{"formula": "Fe1 Te4 Ti2", "sg": "C2/m", "xc": "N12", "unit cell volume (14 atoms) [Å³]": 285.8}
{"formula": "Mg1 P1 Sb1 Si1", "sg": "I2₁2₁2₁", "xc": "r²SCANh", "unit cell volume (16 atoms) [Å³]": 398.6}
{"formula": "Bi1 Ca4 O1 Pt1", "sg": "I4mm", "xc": "r²SCAN+rVV10", "unit cell volume (Z = 2) [Å³]": 338.7, "volume per atom [Å³]": 24.19}
{"formula": "SrZrP2O8", "sg": "C2/m", "xc": "PBE0+SOC", "unit cell volume [Å³]": 339.3, "number of formula units Z": 2, "volume per atom [Å³]": 14.14}
{"formula": "Cs2U2O5F2", "sg": "C2/m", "xc": "r²SCAN+U", "unit cell volume (Z = 2) [Å³]": 451.2}
{"formula": "BaGa2GeTe5", "sg": "I4/mmm", "xc": "r²SCAN", "unit cell volume [Å³]": 1186, "number of atoms in the cell": 36, "volume per atom [Å³]": 32.95}
{"formula": "Hf2 N4 Ru1 Zr1", "sg": "P6̄m2", "xc": "r²SCAN+D3(BJ)-ATM+SOC", "unit cell volume [Å³]": 90.62, "number of formula units Z": 1}
{"formula": "C1 Ge5 Si2", "sg": "P3m1", "xc": "GFN1-xTB (tight binding)", "unit cell volume (8 atoms) [Å³]": 167.5}
{"formula": "ordered In₀.₂Al₀.₂Ga₀.₆P₀.₂As₀.₈", "sg": "Cm", "xc": "GFN1-xTB (tight binding)", "unit cell volume (20 atoms) [Å³]": 468.9}
{"formula": "perovskite NdGaO₃", "xc": "rVV10", "unit cell volume [Å³]": 243.4, "number of formula units Z": 4, "volume per atom [Å³]": 12.17}
{"formula": "Be2 Cd1 S5 Zn2", "sg": "R3m", "xc": "PBEsol", "unit cell volume (hexagonal axes, 30 atoms) [Å³]": 543.5, "volume per atom [Å³]": 18.12}
{"formula": "Ba3Sb2", "sg": "P-3m1", "xc": "PBEsol", "unit cell volume [Å³]": 212.8, "number of atoms in the cell": 5}
{"formula": "MgZrO3", "sg": "R3c", "xc": "r²SCAN0", "unit cell volume (hexagonal axes, 30 atoms) [Å³]": 339.3}
{"formula": "Hg4 Mg11 Sn1 Te16", "sg": "P4̄m2", "xc": "HSEsol", "unit cell volume [Å³]": 1086, "number of atoms in the cell": 32}
{"formula": "La₄Ga₂O₉ cuspidine", "xc": "r²SCAN", "unit cell volume (Z = 4) [Å³]": 980.4}
{"formula": "scheelite-type NaO₄I", "sg": "I4₁/a", "xc": "PBE", "unit cell volume [Å³]": 360.2, "number of formula units Z": 4}
{"formula": "Bi1 Br1 Ca4 Te2", "sg": "I4/mmm", "xc": "BEEF-vdW", "unit cell volume [Å³]": 536.9, "number of formula units Z": 2, "volume per atom [Å³]": 33.55}
{"formula": "Ba1 O7 Te2 Zn1", "sg": "Ama2", "xc": "HSE06", "unit cell volume (44 atoms) [Å³]": 629.9, "volume per atom [Å³]": 14.32}
{"formula": "Cu2 Ge1 S1 Te3 Zn1", "sg": "Cm", "xc": "SevenNet-0 (machine-learned potential)", "unit cell volume [Å³]": 409.2, "number of atoms in the cell": 16, "volume per atom [Å³]": 25.57}
{"formula": "Fe2 Mn1", "sg": "C2/m", "xc": "MEAM (force field)", "unit cell volume [Å³]": 72.04, "number of atoms in the cell": 6, "volume per atom [Å³]": 12.01}
{"formula": "stannite-type Ag₂ZnSnS₄", "xc": "MACE-MPA-0+D3(BJ) (machine-learned potential)", "unit cell volume (Z = 2) [Å³]": 361.7}
{"formula": "In3 Sb1 Te4 Zn1", "sg": "P1", "xc": "r²SCAN", "unit cell volume (Z = 1) [Å³]": 313.0, "volume per atom [Å³]": 34.78}
{"formula": "WC-type MoC", "xc": "PET-OMat-S (machine-learned potential)", "unit cell volume (2 atoms) [Å³]": 20.79, "volume per atom [Å³]": 10.39}
{"formula": "Al1 C2 Ga2", "sg": "I4/mmm", "xc": "MACE-MPA-0 (machine-learned potential)", "remark": "doubtful: it relaxed to a cell whose proportions differ from the given one's by over 8%", "unit cell volume (Z = 2) [Å³]": 128.3}